Calculated properties

* MgZn(NH$_{2}$)$_{2}$F$_{2}$ (P2$_{1}$): r2SCAN self-trapping energy of the hole polaron 1.01 eV, separation between the STH level and the top of the valence band 2.41 eV